Computed values

r2SCAN+rVV10 predicts that TlNiF6 in R-3, rhombohedral has a magnetic moment per atom of 0.0 Bohr magnetons per atom.